First-principles data

crystal  space group  method  result
Lu₂Co₂O₇  I4₁/a  r2SCAN+U  magnitude of CQ(Co) 132 MHz; frequency of the uppermost Co NQR line 25.9 MHz
Y₅As₂O₁₀Cl  C2/m  r2SCAN meta-GGA  magnitude of CQ(Cl) 8.63 MHz; frequency of the uppermost Cl NQR line 4.54 MHz
BaNiCuSi  P63mc  r2SCAN meta-GGA  magnitude of CQ(Ni) 16.8 MHz; frequency of the uppermost Ni NQR line 8.41 MHz; electric field gradient Vzz at Cu 7.71 ×10²¹ V/m²; EFG asymmetry parameter η at the Cu site 0.00; magnitude of CQ(Cu) 41.0 MHz; frequency of the uppermost Cu NQR line 20.5 MHz
Ba₂GaGe  Amm2  r2SCAN meta-GGA  magnitude of CQ(Ge) 27.4 MHz; frequency of the uppermost Ge NQR line 4.30 MHz
Cu3AsS  P21/m  r2SCAN meta-GGA  magnitude of CQ(S) 4.82 MHz; frequency of the uppermost S NQR line 2.44 MHz
KNaY₂F₈  Pmmm  r2SCAN meta-GGA  magnitude of CQ(Na) 1.70 MHz; frequency of the uppermost Na NQR line 0.850 MHz; electric field gradient Vzz at Y 2.95 ×10²¹ V/m²; EFG asymmetry parameter η at the Y site 0.09
AgPbBrCl₂  P2₁/m  r2SCAN+rVV10  magnitude of CQ(Br) 98.1 MHz; frequency of the uppermost Br NQR line 50.0 MHz
Zr3CuAu2Al3  P-62m  r2SCAN meta-GGA  magnitude of CQ(Cu) 1.66 MHz; frequency of the uppermost Cu NQR line 0.829 MHz; electric field gradient Vzz at Al -1.06 ×10²¹ V/m²; EFG asymmetry parameter η at the Al site 0.43; magnitude of CQ(Al) 3.75 MHz; frequency of the uppermost Al NQR line 1.09 MHz
Fe₄CoGa₂  R-3m  r2SCAN meta-GGA  magnitude of CQ(Ga) 6.60 MHz; frequency of the uppermost Ga NQR line 3.30 MHz
La2Pd4Zn3Ga  P-4m2  r2SCAN meta-GGA  magnitude of CQ(Ga) 10.9 MHz; frequency of the uppermost Ga NQR line 5.45 MHz
BaSrPtGe  R3m  r2SCAN+rVV10  magnitude of CQ(Sr) 7.20 MHz; frequency of the uppermost Sr NQR line 1.20 MHz
borcarite Ca₄Mg[B₄O₆(OH)₆](CO₃)₂  -  r2SCAN+rVV10  magnitude of CQ(Mg) 10.4 MHz; frequency of the uppermost Mg NQR line 2.82 MHz; electric field gradient Vzz at C 3.25 ×10²¹ V/m²; EFG asymmetry parameter η at the C site 0.10
Y₂SiCl₂  P-3m1  r2SCAN+rVV10  magnitude of CQ(Cl) 4.04 MHz; frequency of the uppermost Cl NQR line 2.02 MHz
Mg₂Pt₃Zn₂  C2/m  r2SCAN meta-GGA  magnitude of CQ(Zn) 15.4 MHz; frequency of the uppermost Zn NQR line 4.62 MHz
Rb₂AuAs  Cmcm  r2SCAN+rVV10  magnitude of CQ(As) 77.0 MHz; frequency of the uppermost As NQR line 38.5 MHz
La₃CuAl₃Sn₂  P-62m  r2SCAN meta-GGA  magnitude of CQ(Cu) 5.38 MHz; frequency of the uppermost Cu NQR line 2.69 MHz; electric field gradient Vzz at Al 1.35 ×10²¹ V/m²; EFG asymmetry parameter η at the Al site 0.22; magnitude of CQ(Al) 4.78 MHz; frequency of the uppermost Al NQR line 1.42 MHz
TiMnPt₆  P4/mmm  r2SCAN meta-GGA  magnitude of CQ(Mn) 5.70 MHz; frequency of the uppermost Mn NQR line 1.71 MHz
Ca₂CuAl₄Ge₂  I4/mmm  r2SCAN meta-GGA  magnitude of CQ(Cu) 7.34 MHz; frequency of the uppermost Cu NQR line 3.67 MHz; electric field gradient Vzz at Al 2.31 ×10²¹ V/m²; EFG asymmetry parameter η at the Al site 0.35; magnitude of CQ(Al) 8.18 MHz; frequency of the uppermost Al NQR line 2.40 MHz
CaNi2AsP  I4mm  r2SCAN meta-GGA  magnitude of CQ(Ni) 6.94 MHz; frequency of the uppermost Ni NQR line 3.47 MHz; electric field gradient Vzz at As 14.6 ×10²¹ V/m²; EFG asymmetry parameter η at the As site 0.00; magnitude of CQ(As) 110 MHz; frequency of the uppermost As NQR line 54.8 MHz
Mg₂NiCu₄Zn  P4/mmm  r2SCAN meta-GGA  magnitude of CQ(Cu) 11.5 MHz; frequency of the uppermost Cu NQR line 5.78 MHz; electric field gradient Vzz at Zn -1.06 ×10²¹ V/m²; EFG asymmetry parameter η at the Zn site 0.00; magnitude of CQ(Zn) 3.13 MHz; frequency of the uppermost Zn NQR line 0.940 MHz
NaCaY(SO₄)₃  R3c  r2SCAN meta-GGA  magnitude of CQ(Ca) 0.028 MHz; frequency of the uppermost Ca NQR line 0.006 MHz; electric field gradient Vzz at Y -3.32 ×10²¹ V/m²; EFG asymmetry parameter η at the Y site 0.00; electric field gradient Vzz at S -1.64 ×10²¹ V/m²; EFG asymmetry parameter η at the S site 0.73
KNaIn₂Cl₈  I-4  r2SCAN+rVV10  magnitude of CQ(Na) 0.338 MHz; frequency of the uppermost Na NQR line 0.169 MHz
K₂NaScCl₆  P2₁/c  r2SCAN+rVV10  magnitude of CQ(Na) 0.338 MHz; frequency of the uppermost Na NQR line 0.190 MHz; electric field gradient Vzz at Sc 0.29 ×10²¹ V/m²; EFG asymmetry parameter η at the Sc site 0.82; magnitude of CQ(Sc) 1.54 MHz; frequency of the uppermost Sc NQR line 0.307 MHz
Rb₂(AsF₆)Br  C2/m  r2SCAN meta-GGA  magnitude of CQ(As) 14.0 MHz; frequency of the uppermost As NQR line 7.00 MHz; electric field gradient Vzz at Br -5.04 ×10²¹ V/m²; EFG asymmetry parameter η at the Br site 0.12; magnitude of CQ(Br) 37.6 MHz; frequency of the uppermost Br NQR line 18.9 MHz
KGdBeF₆  P2₁/m  r2SCAN meta-GGA  magnitude of CQ(Gd) 281 MHz; frequency of the uppermost Gd NQR line 149 MHz; electric field gradient Vzz at Be -0.079 ×10²¹ V/m²; EFG asymmetry parameter η at the Be site 0.78; magnitude of CQ(Be) 0.101 MHz; frequency of the uppermost Be NQR line 0.056 MHz
SrCaS2  P4/nmm  r2SCAN+rVV10  magnitude of CQ(Ca) 1.16 MHz; frequency of the uppermost Ca NQR line 0.248 MHz
RbGa₃(SeO₃)₂F₆  P6₃mc  r2SCAN meta-GGA  magnitude of CQ(Ga) 31.7 MHz; frequency of the uppermost Ga NQR line 15.9 MHz
Cs₂Th(NO₃)₆  P2₁/c  r2SCAN meta-GGA  magnitude of CQ(Th) 641 MHz; frequency of the uppermost Th NQR line 181 MHz
vanadyl arsenate  Pna2₁  r2SCAN meta-GGA  magnitude of CQ(As) 49.7 MHz; frequency of the uppermost As NQR line 27.1 MHz
K₃SrMg₂Cl₉  P-3m1  r2SCAN+rVV10  magnitude of CQ(Mg) 0.370 MHz; frequency of the uppermost Mg NQR line 0.111 MHz
La8GaAl2  C2/m  r2SCAN meta-GGA  magnitude of CQ(Al) 4.71 MHz; frequency of the uppermost Al NQR line 1.36 MHz
Mg₃PdAl₃Si₂  P-62m  r2SCAN meta-GGA  magnitude of CQ(Pd) 88.5 MHz; frequency of the uppermost Pd NQR line 26.5 MHz; electric field gradient Vzz at Al 0.76 ×10²¹ V/m²; EFG asymmetry parameter η at the Al site 0.29; magnitude of CQ(Al) 2.68 MHz; frequency of the uppermost Al NQR line 0.791 MHz